* CaCo2Sn2(101) surface in I4/mmm, 3.9 Å thick layer: BEEF-vdW density of states within about 0.2 eV of the Fermi level 1.119 states/eV per atom, spin polarisation near the Fermi level -25.41 %, largest spin moment on one atom 1.229 μB
* Rb2LiPO4 in Cmc21: r²SCAN (remark: signs depend on the cell's orientation) ions' part of the Pockels coefficient (r33) 0.88 pm/V, ions' part of the Pockels coefficient (r51) -0.76 pm/V, ions' part of the Pockels coefficient (r13) -0.75 pm/V, ions' part of the Pockels coefficient (r42) 0.15 pm/V, ions' part of the Pockels coefficient (r23) -0.04 pm/V